First-principles data

ThCr2Si2-type BaPd2As2 was studied in r2SCAN, where its daylight transmission at 10 nm thickness equals 42 %, its hyperbolic bandwidth equals 0.00 eV and its absorptive part ε2 of the interband dielectric function averaged from 800 to 2500 nm equals 13. ScO (R-3m) was studied in r2SCAN, where its daylight transmission at 10 nm thickness equals 54 %, its hyperbolic bandwidth equals 0.06 eV and its absorptive part ε2 of the interband dielectric function averaged from 800 to 2500 nm equals 13. Sn2Bi (Fmmm) was studied in r²SCAN+rVV10, where its daylight transmission at 10 nm thickness equals 15 %, its hyperbolic bandwidth equals 0.00 eV and its absorptive part ε2 of the interband dielectric function averaged from 800 to 2500 nm equals 78.